DFT results

With r2SCAN, we obtain for AgInAl3 in I4mm, tetragonal a unit cell volume (10 atoms) of 195.7 Å³ and a volume per atom of 19.57 Å³. With rVV10, we obtain for ZnGeN2 in P-6m2, hexagonal a unit cell volume (4 atoms) of 56.50 Å³ and a volume per atom of 14.13 Å³. With HSE06+D3, we obtain for alpha-HgS a conventional cell volume (6 atoms) of 138.1 Å³. Calculations on La2Ti3AuSi4 in P-4m2, tetragonal with LDA yield a cell volume of 186.7 Å³, a number of formula units Z of 1 and a volume per atom of 18.67 Å³. Calculations on BaAlSiH in P3m1, trigonal with PET-MAD-S 1.6 (machine-learned potential) yield a cell volume of 84.60 Å³ and a number of atoms in the cell of 4. Calculations on rock-salt ThN with revPBE yield a unit cell volume (Z = 4) of 139.8 Å³. Calculations on TaCu2Al in P4/mmm with LDA yield a cell volume V (Z = 1) of 52.91 Å³ and a volume per atom of 13.23 Å³. With HSE06+D3(BJ), we obtain for AsPTe3 in C2/m, monoclinic a unit cell volume (20 atoms) of 499.2 Å³.